Calculated properties

Q: What does r2SCAN meta-GGA give for Zn3NiS4 in R3m?
A: The magnetic moment is 0.00 μB per formula unit.

Task: estimate the r2SCANh result for Zn16GaGe8Si8As31 in P1.
Answer: magnetic moment 0.00 μB per formula unit

Q: What does r2SCAN meta-GGA give for O5 Ru1 Ta1 in Pbam, No. 55?
A: The net magnetic moment is 0.00 μB per formula unit.

Task: estimate the r2SCAN meta-GGA result for Ba1 O6 Pt1 Ru1 in P-31c, No. 163 (remark: another spin order may be lower).
Answer: net moment 2.00 μB/formula unit

Task: estimate the DFT (PBEsol) result for FeNi in Pm-3m.
Answer: magnetic moment 3.49 μB/formula unit

Task: estimate the r2SCAN meta-GGA result for Co2 Fe1 Ge2 in Pmma, No. 51.
Answer: magnetic moment per formula unit 3.61 μB

Task: estimate the r2SCAN+rVV10 result for O4 Ta1 Zn1 in P-1, No. 2.
Answer: net magnetic moment 0.00 μB per formula unit

Q: What does DFT (PBE) give for Bi1 K1 S2 in R-3m, No. 166?
A: The net moment is 0.00 μB per formula unit.